AgCu2 (space group P-3m1); r2SCAN; unit cell volume (Z = 1): 40.86 Å³
Mn16O31Sb (space group Cm); r2SCAN+U; unit cell volume (96 atoms): 954.2 Å³
ThRuBi (space group F-43m); PBEsol; unit cell volume (12 atoms): 303.0 Å³
AgW3 (space group Pm-3m); EAM (force field); unit cell volume: 70.40 Å³; number of atoms in the cell: 4
FePdSb (space group P4/nmm); r2SCAN; unit cell volume: 102.9 Å³; number of formula units Z: 2
CoSn2 (space group I4/mcm); LDA; unit cell volume (12 atoms): 207.5 Å³
C12H12Br2CdN2O2 (space group P-1); r2SCAN+rVV10; unit cell volume (31 atoms): 313.1 Å³
NbS8W3 (space group P-6m2); GFN1-xTB (tight binding); unit cell volume (12 atoms): 203.1 Å³
Al4Ga2NSb5 (space group P3m1); PET-OMAD-S (machine-learned potential); unit cell volume: 310.9 Å³; number of formula units Z: 1; volume per atom: 25.91 Å³
EuO3Ta (space group Pm-3m); r2SCAN; unit cell volume (5 atoms): 65.25 Å³
AlAs4B2In (space group Pmm2); AM05; unit cell volume (8 atoms): 155.4 Å³
AlC2Pa2 (space group I4/mmm); PBEsol; unit cell volume (10 atoms): 160.2 Å³; volume per atom: 16.02 Å³
HfTiZr2O8 (space group C2); rev-vdW-DF2; unit cell volume: 323.9 Å³; number of formula units Z: 2
BaMgO6SrTe (space group F-43m); SevenNet-0 (machine-learned potential); unit cell volume: 538.5 Å³; number of atoms in the cell: 40
L12 LaSn3; rev-vdW-DF2; unit cell volume: 115.6 Å³; number of formula units Z: 1; volume per atom: 28.89 Å³
Hf3O8Zr (space group P2); r2SCAN; unit cell volume: 147.7 Å³; number of formula units Z: 1